DFT results

We ran DFT-r2SCAN on Al₂CS in I-42d (temperature: 300) and found that its c-axis phonon thermal conductivity κ_ph at T = 300 K (Boltzmann transport equation, r²SCAN meta-GGA) is 69.37 W m⁻¹ K⁻¹.

We ran DFT-r2SCAN on Ti₆MnP₂ in P-62m and found that its bulk modulus B is 142 GPa.